First-principles data

compound & symmetry & functional & result \\
\hline
Li$_5$BrCl$_4$ & C2/m & r²SCAN & unit cell volume 350.0 Å³; number of formula units Z 2 \\
zirconium vanadium nitride (ZrV$_2$N) & P4/nmm & r²SCAN & unit cell volume (Z = 2) 104.2 Å³ \\
cesium tantalum sulfide (Cs$_3$TaS$_4$) & I$\bar{4}$2m & MACE-MPA-0 (machine-learned potential) & unit cell volume 696.8 Å³; number of formula units Z 2 \\
LaMn8P5 & Pmmn & r²SCAN & unit cell volume 395.6 Å³; number of formula units Z 2 \\